{"compound": "Cu2In2SeS3", "space_group": "C2", "system": "(110) surface, ending in Se over In, from the bulk band edges", "method": "HSE06", "surface ionisation energy [eV]": 5.6}
{"compound": "Ge5SSe3Te", "space_group": "R3m", "method": "r²SCAN", "lattice parameter a [Å]": 3.946, "c lattice constant [Å]": 53.40, "ρ_calc [g cm⁻³]": 5.255, "mean NN distance [Å]": 2.642, "minimum first-shell coordination distance d_min of Se [Å]": 2.628, "maximum first-shell bond length around selenium [Å]": 3.181}